Simulation summary

DFT-PBEsol run on Cd2SSe [R-3m] finished: cell volume V (hexagonal axes) = 252.9 Å³, number of formula units Z = 3
PET-MAD-S 1.6 (machine-learned potential) run on Al2B2PSb3 [P1] finished: cell volume V (Z = 1) = 170.6 Å³
r²SCAN+U+rVV10 run on HfNiBi2O6 [R3] finished: cell volume V (hexagonal axes) = 394.8 Å³, number of atoms in the cell = 30
DFT-r2SCAN run on CaF2-type CoSi2 finished: cell volume V = 150.0 Å³, number of atoms in the cell = 12
SevenNet-0 (machine-learned potential) run on Cd3SbBr3 [Pm-3m] finished: cell volume V (Z = 1) = 208.1 Å³, volume per atom = 29.73 Å³
rigid-ion Morse (force field) run on Zn5Mg2O7 [R3m] finished: cell volume V (hexagonal axes, 42 atoms) = 494.9 Å³
DFT-HSE06 run on A-type Lu2O3 finished: cell volume V = 63.97 Å³, number of formula units Z = 1
DFT-HSE06 run on Al4GeC4 [P63mc] finished: cell volume V (Z = 2) = 207.7 Å³, volume per atom = 11.54 Å³
PET-MAD-S 1.6 (machine-learned potential) run on Sb2PAs [R3m] finished: cell volume V (hexagonal axes) = 330.2 Å³, number of formula units Z = 3, volume per atom = 27.52 Å³
r²SCAN+U run on FeMoO4Br [Imm2] finished: cell volume V = 262.1 Å³, number of atoms in the cell = 14, volume per atom = 18.72 Å³
DFT-r2SCAN run on La2YNi9 [R-3m] finished: cell volume V (hexagonal axes) = 528.7 Å³, number of formula units Z = 3
EAM (force field) run on Al3Co5 [Cmmm] finished: cell volume V (Z = 2) = 170.5 Å³, volume per atom = 10.66 Å³
DFT-r2SCAN run on HgSnPb2Te4 [P2/m] finished: cell volume V (8 atoms) = 260.1 Å³
DFT-PBEsol run on ilmenite-type ZnSnO3 [R-3] finished: cell volume V (hexagonal axes, 30 atoms) = 342.2 Å³
PET-OMat-S (machine-learned potential) run on Hg2Cd3Se3Te2 [R3m] finished: cell volume V (hexagonal axes) = 982.3 Å³, number of formula units Z = 3, volume per atom = 32.74 Å³
DFT-r2SCAN run on Au3SrBa2O6 [C2/m] finished: cell volume V = 529.3 Å³, number of atoms in the cell = 24